{"compound": "V2O5", "space_group": "Fdd2", "method": "r2SCAN+rVV10", "cell volume V [Å³]": 895.4, "number of atoms in the cell": 56}
{"compound": "Y2NBr3", "space_group": "C2/m", "method": "HSE06", "unit cell volume (24 atoms) [Å³]": 691.9}
{"compound": "LiC2O2", "space_group": "C2/m", "method": "r2SCAN", "volume of the conventional unit cell (20 atoms) [Å³]": 219.4, "volume per atom [Å³]": 10.97}
{"compound": "RbAlSbH", "space_group": "P6_3mc", "method": "HSE06", "volume of the conventional unit cell (Z = 2) [Å³]": 220.9, "volume per atom [Å³]": 27.62}
{"compound": "Li6ZrWO8", "space_group": "P2", "method": "r2SCAN", "cell volume (Z = 1) [Å³]": 151.5, "volume per atom [Å³]": 9.470}
{"compound": "ReB2", "space_group": "R-3m", "method": "r2SCAN", "cell volume V (hexagonal axes) [Å³]": 159.8, "number of formula units Z": 6, "volume per atom [Å³]": 8.876}
{"compound": "TaNbC", "space_group": "P3m1", "method": "r2SCAN", "unit cell volume [Å³]": 41.89, "number of atoms in the cell": 3}
{"compound": "KSrRhH6", "space_group": "F-43m", "method": "PBEsol", "unit-cell volume [Å³]": 450.3, "number of formula units Z": 4, "volume per atom [Å³]": 12.51}
{"compound": "B3 BeTe", "method": "r2SCAN+rVV10", "volume of the unit cell (Z = 4) [Å³]": 180.5}
{"compound": "B4Al2PSb5", "space_group": "P3m1", "method": "PET-OMat-S (machine-learned potential)", "cell volume V [Å³]": 245.7, "number of formula units Z": 1}
{"compound": "AuGaBi3", "space_group": "Ima2", "method": "r2SCAN+rVV10", "volume of the unit cell [Å³]": 557.2, "number of atoms in the cell": 20, "volume per atom [Å³]": 27.86}
{"compound": "Sr3Sn2O5S2", "space_group": "I4/mmm", "method": "r2SCAN+rVV10", "cell volume (24 atoms) [Å³]": 392.4, "volume per atom [Å³]": 16.35}
{"compound": "La2Rh4ZnSb3", "space_group": "P-4m2", "method": "r2SCAN", "unit cell volume (Z = 1) [Å³]": 209.5, "volume per atom [Å³]": 20.95}
{"compound": "BaAgPO4", "space_group": "P-42c", "method": "SevenNet-0+D3(BJ) (machine-learned potential)", "cell volume [Å³]": 283.6, "number of atoms in the cell": 14}
{"compound": "MgCd2BeS4", "space_group": "P3m1", "method": "r2SCAN", "cell volume [Å³]": 175.7, "number of formula units Z": 1}
{"compound": "Mg2Hf3TiO10", "space_group": "Cm", "method": "SevenNet-0 (machine-learned potential)", "unit cell volume [Å³]": 417.7, "number of formula units Z": 2}
{"compound": "cubic PbTiO3", "space_group": "Pm-3m", "method": "PBEsol", "unit cell volume [Å³]": 60.23, "number of formula units Z": 1}
{"compound": "K2ZnS2", "space_group": "Ibam", "method": "HSE06", "conventional cell volume [Å³]": 531.8, "number of formula units Z": 4}
{"compound": "Pd2GeSi", "space_group": "Pmc21", "method": "r2SCAN", "volume of the unit cell [Å³]": 123.7, "number of formula units Z": 2}
{"compound": "Pb6HfO8", "space_group": "Fm-3m", "method": "OFR2", "cell volume (60 atoms) [Å³]": 1062, "volume per atom [Å³]": 17.70}
{"compound": "CaLaGa4", "space_group": "P6/mmm", "method": "vdW-DF-cx", "unit cell volume (Z = 1) [Å³]": 136.7, "volume per atom [Å³]": 22.79}
{"compound": "LaNiSnN", "space_group": "P4/nmm", "method": "HSE06", "unit cell volume (Z = 2) [Å³]": 143.6}
{"compound": "SnMoSe4", "space_group": "I41md", "method": "PBEsol", "cell volume [Å³]": 595.7, "number of formula units Z": 4}
{"compound": "RbLuW2O8", "space_group": "I-4", "method": "HSE06", "conventional cell volume [Å³]": 339.4, "number of formula units Z": 2, "volume per atom [Å³]": 14.14}
{"compound": "Hf2Zr2Pb2C3", "space_group": "P-3m1", "method": "r2SCAN", "volume of the conventional unit cell (9 atoms) [Å³]": 156.5}
{"compound": "Sr2TiSnO6", "space_group": "I4/m", "method": "PBE", "unit cell volume [Å³]": 259.6, "number of atoms in the cell": 20}
{"compound": "Ba3Sb2O8", "space_group": "R-3m", "method": "PBEsol+D3", "cell volume V (hexagonal axes, 39 atoms) [Å³]": 660.6}
{"compound": "wurtzite AlSb", "method": "SevenNet-0 (machine-learned potential)", "cell volume (Z = 2) [Å³]": 121.0}
{"compound": "A15 Cr3Rh", "method": "SevenNet-0 (machine-learned potential)", "cell volume V (8 atoms) [Å³]": 99.70}
{"compound": "RbPbF3", "space_group": "R3c", "method": "HSE06+D3", "unit cell volume (hexagonal axes, 30 atoms) [Å³]": 606.9}
{"compound": "NaSr3Hf2Ta3N10", "space_group": "P1", "method": "r2SCAN", "cell volume V (Z = 1) [Å³]": 265.2}
{"compound": "NdMn2Si2", "space_group": "I4/mmm", "method": "PBEsol", "cell volume V (Z = 2) [Å³]": 156.8}